Hf9Mo4B in P63/mmc was studied in r2SCAN meta-GGA, where its average Bader volume of Hf equals 17.9 Å³, its average Bader volume of Mo equals 21.9 Å³ and its average Bader volume of B equals 18.6 Å³.
Within r2SCAN meta-GGA, LaY3S4 in Cmmm is found to have an average Bader volume of La of 21.8 Å³, an average Bader volume of Y of 15.6 Å³ and an average Bader volume of S of 27.2 Å³.
Ba2Pd4Bi3As in P-4m2 was studied in r2SCAN+rVV10, where its average Bader volume of Ba equals 26.4 Å³, its average Bader volume of Pd equals 22.4 Å³, its average Bader volume of Bi equals 27.4 Å³ and its average Bader volume of As equals 23.7 Å³.
Within r2SCAN+U+rVV10, K2Hg2NiBr8 in P-1 is found to have an average Bader volume of K of 21.6 Å³, an average Bader volume of Hg of 24.0 Å³, an average Bader volume of Ni of 13.1 Å³ and an average Bader volume of Br of 35.6 Å³.
Within r2SCAN meta-GGA, Au3Zn5 in C2/m is found to have an average Bader volume of Au of 21.2 Å³ and an average Bader volume of Zn of 12.6 Å³.
Within r2SCAN meta-GGA, TlSr2IO6 in R3 is found to have an average Bader volume of Tl of 28.8 Å³, an average Bader volume of Sr of 18.1 Å³, an average Bader volume of I of 8.7 Å³ and an average Bader volume of O of 16.2 Å³.
Ca3Ti2O7 in Pbcn was studied in r2SCAN meta-GGA, where its average Bader volume of Ca equals 11.8 Å³, its average Bader volume of Ti equals 6.7 Å³ and its average Bader volume of O equals 13.5 Å³.
Within r2SCAN meta-GGA, NiRh3As2 in Ibam is found to have an average Bader volume of Ni of 10.3 Å³, an average Bader volume of Rh of 15.3 Å³ and an average Bader volume of As of 13.8 Å³.
Na4La3AcSe8 in R-3m was studied in r2SCAN+rVV10, where its average Bader volume of Na equals 10.0 Å³, its average Bader volume of La equals 22.1 Å³, its average Bader volume of Ac equals 25.2 Å³ and its average Bader volume of Se equals 40.6 Å³.
Within r2SCAN meta-GGA, Ca2MgAu4Si3 in P-4m2 is found to have an average Bader volume of Ca of 13.9 Å³, an average Bader volume of Mg of 6.1 Å³, an average Bader volume of Au of 27.4 Å³ and an average Bader volume of Si of 17.3 Å³.
Within r2SCAN+U, PrCrTeO6 in P-31c is found to have an average Bader volume of Pr of 17.9 Å³, an average Bader volume of Cr of 7.7 Å³, an average Bader volume of Te of 8.4 Å³ and an average Bader volume of O of 14.2 Å³.
Within r2SCAN meta-GGA, Ag2Au8Sn in C2/m is found to have an average Bader volume of Ag of 15.6 Å³, an average Bader volume of Au of 18.7 Å³ and an average Bader volume of Sn of 16.7 Å³.
Within r2SCAN+rVV10, Ag3TeSe3Cl in R3m is found to have an average Bader volume of Ag of 22.7 Å³, an average Bader volume of Te of 33.6 Å³, an average Bader volume of Se of 29.1 Å³ and an average Bader volume of Cl of 30.2 Å³.
Ca2Cu4In3 in Cmce was studied in r2SCAN meta-GGA, where its average Bader volume of Ca equals 14.4 Å³, its average Bader volume of Cu equals 18.6 Å³ and its average Bader volume of In equals 24.5 Å³.
Within r2SCAN meta-GGA, Y2Ni7Zn3 in P2/m is found to have an average Bader volume of Y of 14.7 Å³, an average Bader volume of Ni of 13.9 Å³ and an average Bader volume of Zn of 13.9 Å³.
NaBaGaSe3 in Pnma was studied in r2SCAN+rVV10, where its average Bader volume of Na equals 10.1 Å³, its average Bader volume of Ba equals 27.7 Å³, its average Bader volume of Ga equals 14.3 Å³ and its average Bader volume of Se equals 38.5 Å³.
Within r2SCAN meta-GGA, Ni2PtSb6 in P-31m is found to have an average Bader volume of Ni of 13.8 Å³, an average Bader volume of Pt of 24.0 Å³ and an average Bader volume of Sb of 24.5 Å³.
KTl2LaBr6 in P2_1/c was studied in r2SCAN+rVV10, where its average Bader volume of K equals 21.4 Å³, its average Bader volume of Tl equals 32.8 Å³, its average Bader volume of La equals 21.5 Å³ and its average Bader volume of Br equals 41.7 Å³.
Ba2Pd3Ga5 in Ibam was studied in r2SCAN meta-GGA, where its average Bader volume of Ba equals 25.1 Å³, its average Bader volume of Pd equals 23.1 Å³ and its average Bader volume of Ga equals 19.0 Å³.
BaPdSb in I4_1md was studied in r2SCAN+rVV10, where its average Bader volume of Ba equals 27.3 Å³, its average Bader volume of Pd equals 27.1 Å³ and its average Bader volume of Sb equals 33.1 Å³.
Within r2SCAN+U, NaCo(SO4)F·2H2O in P2_1/m is found to have an average Bader volume of Na of 8.7 Å³, an average Bader volume of Co of 9.2 Å³, an average Bader volume of H of 1.8 Å³, an average Bader volume of S of 3.5 Å³, an average Bader volume of O of 15.6 Å³ and an average Bader volume of F of 14.2 Å³.
Within r2SCAN meta-GGA, Sr5Ta4O15 in P-3c1 is found to have an average Bader volume of Sr of 16.0 Å³, an average Bader volume of Ta of 9.2 Å³ and an average Bader volume of O of 13.6 Å³.
Within r2SCAN meta-GGA, Sc4CoTe in P2_1/m is found to have an average Bader volume of Sc of 14.8 Å³, an average Bader volume of Co of 31.2 Å³ and an average Bader volume of Te of 37.4 Å³.
Within r2SCAN meta-GGA, La2Pd12Sb7 in P-3 is found to have an average Bader volume of La of 22.8 Å³, an average Bader volume of Pd of 18.9 Å³ and an average Bader volume of Sb of 20.8 Å³.
Fe2Rh3Pd2 in Cmmm was studied in r2SCAN meta-GGA, where its average Bader volume of Fe equals 10.5 Å³, its average Bader volume of Rh equals 14.6 Å³ and its average Bader volume of Pd equals 16.6 Å³.
Within r2SCAN meta-GGA, PdCuAu4 in C2/m is found to have an average Bader volume of Pd of 15.7 Å³, an average Bader volume of Cu of 11.7 Å³ and an average Bader volume of Au of 17.6 Å³.
Within r2SCAN meta-GGA, YMnCo3B in P6/mmm is found to have an average Bader volume of Y of 14.4 Å³, an average Bader volume of Mn of 13.5 Å³, an average Bader volume of Co of 13.7 Å³ and an average Bader volume of B of 8.7 Å³.
LiNiInF6 in P4_2nm was studied in r2SCAN+U, where its average Bader volume of Li equals 3.0 Å³, its average Bader volume of Ni equals 8.8 Å³, its average Bader volume of In equals 11.2 Å³ and its average Bader volume of F equals 13.8 Å³.
TaCr in P6_3/mmc was studied in r2SCAN meta-GGA, where its average Bader volume of Ta equals 16.8 Å³ and its average Bader volume of Cr equals 13.4 Å³.
Y3Fe2Ni4 in C2/m was studied in r2SCAN meta-GGA, where its average Bader volume of Y equals 16.1 Å³, its average Bader volume of Fe equals 17.2 Å³ and its average Bader volume of Ni equals 18.4 Å³.
Within r2SCAN meta-GGA, Sr2CaPt4In3 in P-4m2 is found to have an average Bader volume of Sr of 20.1 Å³, an average Bader volume of Ca of 13.7 Å³, an average Bader volume of Pt of 30.7 Å³ and an average Bader volume of In of 21.7 Å³.
Mg3RhIn in C2/m was studied in r2SCAN meta-GGA, where its average Bader volume of Mg equals 7.7 Å³, its average Bader volume of Rh equals 38.5 Å³ and its average Bader volume of In equals 39.7 Å³.